Simulation summary

According to DFT (r2SCAN), Mo2AsS2 (space group P21/m) has a Bader volume averaged over Mo sites of 13.4 Å3, a Bader volume averaged over As sites of 20.8 Å3 and a Bader volume averaged over S sites of 19.4 Å3. At the DFT (r2SCAN) level, SrCaAgAu (space group F-43m) shows a Bader volume averaged over Sr sites of 19.3 Å3, a Bader volume averaged over Ca sites of 15.3 Å3, a Bader volume averaged over Ag sites of 33.1 Å3 and a Bader volume averaged over Au sites of 37.4 Å3. According to DFT (r2SCAN), Rh2Mg3Ca (space group P6/mmm, no. 191) has a Bader volume averaged over Ca sites of 15.3 Å3, a Bader volume averaged over Mg sites of 7.8 Å3 and a Bader volume averaged over Rh sites of 40.2 Å3. At the DFT (r2SCAN) level, GaRhMg2Sr (space group P4/mmm, no. 123) shows a Bader volume averaged over Sr sites of 22.8 Å3, a Bader volume averaged over Mg sites of 10.8 Å3, a Bader volume averaged over Rh sites of 48.1 Å3 and a Bader volume averaged over Ga sites of 27.5 Å3. At the DFT (r2SCAN) level, NiCa2Ge2 (space group C2/m, no. 12) shows a Bader volume averaged over Ca sites of 14.2 Å3, a Bader volume averaged over Ni sites of 18.3 Å3 and a Bader volume averaged over Ge sites of 28.3 Å3. According to DFT (r2SCAN), Fe7Sc3B2 (space group R-3m, no. 166) has a Bader volume averaged over Sc sites of 10.9 Å3, a Bader volume averaged over Fe sites of 14.3 Å3 and a Bader volume averaged over B sites of 9.8 Å3. According to r2SCAN+rVV10, MgGa2Cl8 (space group C2/c) has a Bader volume averaged over Mg sites of 5.5 Å3, a Bader volume averaged over Ga sites of 10.9 Å3 and a Bader volume averaged over Cl sites of 31.3 Å3. According to DFT (r2SCAN), rutile (titanium(IV) oxide) has a Bader volume averaged over Ti sites of 6.8 Å3 and a Bader volume averaged over O sites of 12.2 Å3. According to DFT (r2SCAN), Sn2RhLa5 (space group Pbam, no. 55) has a Bader volume averaged over La sites of 27.2 Å3, a Bader volume averaged over Rh sites of 34.8 Å3 and a Bader volume averaged over Sn sites of 43.3 Å3. According to DFT (r2SCAN), ZnVTi4 (space group C2/m, no. 12) has a Bader volume averaged over Ti sites of 14.7 Å3, a Bader volume averaged over V sites of 18.8 Å3 and a Bader volume averaged over Zn sites of 20.4 Å3. According to DFT (r2SCAN), LaCu4Au (space group F-43m) has a Bader volume averaged over La sites of 18.8 Å3, a Bader volume averaged over Cu sites of 13.5 Å3 and a Bader volume averaged over Au sites of 22.2 Å3. At the DFT (r2SCAN) level, PtNi15Fe4 (space group P4/mmm, no. 123) shows a Bader volume averaged over Fe sites of 10.1 Å3, a Bader volume averaged over Ni sites of 10.9 Å3 and a Bader volume averaged over Pt sites of 16.4 Å3. According to r2SCAN+U, PuBaF6 (space group R-3m, no. 166) has a Bader volume averaged over Ba sites of 26.6 Å3, a Bader volume averaged over Pu sites of 16.6 Å3 and a Bader volume averaged over F sites of 18.5 Å3. At the r2SCAN+rVV10 level, ZrSm3Cs3S8 (space group R-3m, no. 166) shows a Bader volume averaged over Cs sites of 36.2 Å3, a Bader volume averaged over Sm sites of 17.9 Å3, a Bader volume averaged over Zr sites of 12.8 Å3 and a Bader volume averaged over S sites of 32.9 Å3. According to DFT (r2SCAN), AuZn2 (space group Cmcm) has a Bader volume averaged over Au sites of 20.5 Å3 and a Bader volume averaged over Zn sites of 12.6 Å3. At the DFT (r2SCAN) level, LaPd4Zn8 (space group I4/mmm) shows a Bader volume averaged over La sites of 21.3 Å3, a Bader volume averaged over Pd sites of 18.3 Å3 and a Bader volume averaged over Zn sites of 14.4 Å3.